Simulation summary

Crystal & Symmetry & Case & Functional & Surface energy per unit area [J/m^2] \\
\hline
monoclinic LaGeS$_{3}$(1 0 $\bar{2}$) slab & P2$_{1}$/c, No. 14 & terminated by S over La & r2SCAN & 0.39 \\